DD-RSH-CAM gives a vacant O site in Sr₆CaHf(BO₃)₆ [R3̄] (site 18f at 0.01 0.26 0.19) a (+2/0) level relative to the valence band maximum of 5.52 eV, a (+2/0) level's depth below the conduction band minimum of 3.04 eV, a (0/-1) level relative to the valence band maximum of 7.52 eV, a (0/-1) level's depth below the conduction band minimum of 1.05 eV, a (-1/-2) level relative to the valence band maximum of 7.94 eV and a (-1/-2) level's depth below the conduction band minimum of 0.63 eV.
r²SCAN+U predicts that Sr2AgPuO6 [C2/m] has a principal EFG component Vzz at the Ag site of 4.55 ×10²¹ V/m², a silver electric field gradient (EFG) asymmetry parameter of 0.85, a principal EFG component Vzz at the Sr site of -5.58 ×10²¹ V/m², a strontium electric field gradient (EFG) asymmetry parameter of 0.56, a size of the Sr NMR quadrupolar coupling CQ of 41.2 MHz and a highest-frequency Sr NQR line of 6.68 MHz.
LDA predicts that a (311)-oriented slab of PtAl₂ (about 7 Å thick, with Ni for the outermost Al) has a calculated Eg of 0.00 eV.
PBEsol gives InPbTe2 [P4/mmm] (on the lattice of InGeTe2) a calculated Eg of 0.00 eV.
HSE06 gives the complex formed by a substitutional C impurity at the O site and a substitutional Zr impurity at the Si site in alpha-quartz SiO₂ (remark: C_O–Zr_Si(+4) has rearranged away from the named sites; C_O–Zr_Si(+4) may not be converged; the host may rearrange around C_O–Zr_Si(+4); a lower state of C_O–Zr_Si(+4) may be missing) a pair binding energy (C_{O}⁺² + Zr_{Si}⁰ + 2 h⁺ → (C_{O}-Zr_{Si})⁺⁴, positive means attraction) of 2.63 eV.
r²SCAN+SOC gives holes in HgVO3 [P-1] a Seebeck coefficient α for a doping density of 1e+18/cm³ at 300 K of 600 μV K⁻¹, a Seebeck coefficient α for a doping density of 1e+19/cm³ at 300 K of 402 μV K⁻¹, a Seebeck coefficient α for a doping density of 1e+20/cm³ at 300 K of 204 μV K⁻¹ and a Seebeck coefficient α for a doping density of 1e+21/cm³ at 300 K of 43 μV K⁻¹.
r²SCAN+rVV10 with HSE06 band edges gives LiF (100) deposited on KLuS₂ (0001) a valence-band edge of LiF above that of KLuS₂ of -7.18 eV and a conduction-band edge of LiF above that of KLuS₂ of 1.39 eV.
r²SCAN+U predicts that CrTa₂O₅N [Pmn2₁] has a size of the Ta NMR quadrupolar coupling CQ of 1374 MHz, a highest-frequency Ta NQR line of 292 MHz, a principal EFG component Vzz at the N site of -2.82 ×10²¹ V/m², a nitrogen electric field gradient (EFG) asymmetry parameter of 0.18, a size of the N NMR quadrupolar coupling CQ of 1.39 MHz and a highest-frequency N NQR line of 1.11 MHz.
r²SCAN+rVV10 gives P63/mmc Ti2GaC(0001) on P-3m1 Ag2F(01-11) a work of separation (WoS) of 4.13 J m⁻², a shortest interatomic distance across the interface of 2.07 Å and a contact potential difference V_CPD of 0.12 eV.
r²SCAN+SOC gives chalcopyrite BeSiAs₂ a conductivity-to-relaxation-time ratio (undoped, a direction, 600 K) of 5e-05 ×10¹⁸ per Ω m s, a conductivity-to-relaxation-time ratio (undoped, a direction, 900 K) of 0.0056 ×10¹⁸ per Ω m s, a σc/τ (undoped, 600 K) of 5.4e-05 ×10¹⁸ per Ω m s and a σc/τ (undoped, 900 K) of 0.0056 ×10¹⁸ per Ω m s.
r²SCAN+U gives NiV₂Te₂O₁₀ [P1̄] (at 600 K) a lattice thermal conductivity (kL) of 2.4 W m-1 K-1, an isotopically pure lattice thermal conductivity of 2.4 W m-1 K-1, a lattice thermal conductivity at a grain size of 100 nm of 2.1 W m-1 K-1, a lattice component of thermal diffusivity of 0.75 mm²/s, a heat capacity at constant volume (Cv) of 3.18 MJ/(m³ K) and an anharmonic phonon linewidth as a percentage of phonon frequency (weighted by heat capacity) of 4.6.
HSE06 predicts that migration of the Ru interstitial in ordered zinc blende In₀.₅Ga₀.₅As (1+ charge state, unpaired electrons: 1) (remark: The search reached its limit of time before it had tried every likely hop, so a lower path is likelier than usual) has a 2D migration barrier in the (0 0 1) plane of 0.57 eV.
r²SCAN+rVV10 gives amorphous Hf44Al29Si17Zr10 oxynitride with 19% N (remark: a learned potential made the glass; this method failed its lab check; its conductivities tend to be low) an Allen–Feldman κ at 100 K of 0.349 W m-1 K-1, an Allen–Feldman κ at 150 K of 0.498 W m-1 K-1, an Allen–Feldman κ at 200 K of 0.616 W m-1 K-1, an Allen–Feldman κ at 250 K of 0.704 W m-1 K-1, an Allen–Feldman κ at 400 K of 0.856 W m-1 K-1 and an Allen–Feldman κ at 500 K of 0.906 W m-1 K-1.
r²SCAN+rVV10 gives Cu₂SbBr₆ [C2/m] a magnetization M of 0.11 μB/atom.
r2SCAN gives Mn3As [Cmcm] (remark: without LO-TO splitting) a highest Γ-point phonon frequency of 265 1/cm.
In the lab, TiCl3 (phase not stated) shows a density of 2.71 g/cm³. r²SCAN+U+rVV10 predicts that TiCl₃ [C2/c] has a convex hull distance ΔE_hull of 0.0 meV per atom and a calculated density of 2.65 g/cm3.
r2SCAN gives Sc₄Ru₂RhSn [R3̄m] a Sc 3d PDOS at EF (states/eV/Sc atom) of 0.23, a Ru 4d PDOS at EF (states/eV/Ru atom) of 0.29, a Rh 4d PDOS at EF (states/eV/Rh atom) of 0.21, a Sn 5s PDOS at EF (states/eV/Sn atom) of 0.026 and a Sn 5p PDOS at EF (states/eV/Sn atom) of 0.17.
r2SCAN predicts that Ba2CdWO6 [I4/m] (at 2 GPa) has an atomic volume of 14.4 Å3/atom.
MS-B86bl predicts that Y2CrN [R-3m] (-1.5% biaxial strain in the (0001) plane) has a calculated Eg of 0.00 eV.
r²SCAN+U predicts that Mn₅Sn(PO₄)₆ [P1] has an avg. Bader charge (Mn) of 1.88 e, an avg. Bader charge (Sn) of 2.75 e, an avg. Bader charge (P) of 3.90 e and an avg. Bader charge (O) of -1.48 e.
r²SCAN+U gives Co₃Mn₃Sb₂O₁₆ [P1] a m*_DOS (electrons) of 16 m_0, an effective density of states in the conduction band at 300 K of 1.7e+21 cm^-3, a splitting between the lowest CB and the next like-spin CB of 0.07 eV, a hole effective mass of 23 m_0, a hole DOS effective mass of 13 m_0 and a hole effective density of states (Nv) at 300 K of 1.2e+21 cm^-3.
Experiment gives SrF2 (Fm-3m) a zone-centre TO phonon of 217 cm⁻¹ (fluorite, infrared-active F1u mode). revTPSS predicts that cubic SrF₂ [Fm3̄m] has a TO phonon frequency at Γ of 208 1/cm.
r2SCAN gives CsSr₄YAs₄ [P2₁/m] an atomic volume of 36.6 Å3/atom.
r²SCAN+rVV10 and r²SCAN predicts that Li₃VO₄·8H₂O [P1] (remark: signs depend on the cell's orientation) has a piezoelectric polarisation per unit strain, e21 of -0.09 C/m², a piezoelectric polarisation per unit strain, e22 of -0.08 C/m², a piezoelectric polarisation per unit strain, e23 of -0.07 C/m², a piezoelectric polarisation per unit strain, e24 of 0.01 C/m², a piezoelectric polarisation per unit strain, e25 of -0.02 C/m² and a piezoelectric polarisation per unit strain, e26 of 0.05 C/m².
r²SCAN+rVV10 gives LiHgSnI3 [P21/m] a principal EFG component Vzz at the Li site of 0.034 ×10²¹ V/m², a lithium electric field gradient (EFG) asymmetry parameter of 0.57, a size of the Li NMR quadrupolar coupling CQ of 0.032 MHz, a highest-frequency Li NQR line of 0.017 MHz, a principal EFG component Vzz at the Sn site of 2.36 ×10²¹ V/m² and a tin electric field gradient (EFG) asymmetry parameter of 0.27.
PBE0-1/3 gives Ag₂HgSnS₃Se [Cm] (+2% uniaxial strain along [010]) a calculated minimum direct energy gap of 1.977 eV.
r²SCAN+U predicts that FeMoO₄Cl [P4/nmm] has a convex hull distance ΔE_hull of 0.0 meV per atom and a calculated density of 3.51 g/cm3.
r²SCAN+U predicts that MnFeF₄ [P2₁/c] has a magnetization M of 0.00 μB/atom.
PBEsol predicts that Cd₄Sn₂S₃Te₃ [P3m1] has a density of states N(E) averaged over approximately EF ± 0.4 eV of 0.196 states/eV per atom.
r2SCAN gives the (101) surface of Mg₂Pt [I4/mcm] (Mg-terminated, with Pt beneath) a tensile surface stress τ averaged over in-plane directions of 0.7 N/m.
r2SCAN gives LiY₂AlO [P4/mmm] a mean Li Bader volume of 3.5 Å^3, a mean Y Bader volume of 17.2 Å^3, a mean Al Bader volume of 39.9 Å^3 and a mean O Bader volume of 15.2 Å^3.
r²SCAN+rVV10 predicts that Cs₃AgO₂ [Pnnm] has a C44 of 13.1 GPa, a C55 of 13.3 GPa and a C66 of 17.3 GPa.